At the r²SCAN level, Zr2Ti [Cmcm] shows an energy above the convex hull of 43 meV/atom, a cohesion energy of 5.31 eV per atom, a D(E_F) of 0.67 per eV per atom, a Sommerfeld constant without mass enhancement of 4.71 mJ/(mol K²) and a density ρ of 5.96 g/cc.
According to PBEsol+DMFT, Mn3B4 [Immm] has a Sommerfeld constant of 63.602 mJ/(mol K²).